DFT results

With PBEsol+DMFT at 600 K, we obtain for CdI2-type CoO2 (double counting: following, kelvin: 600) a relative spectral weight of the magnetic ions at the poorer edge of that gap of 0.00 %.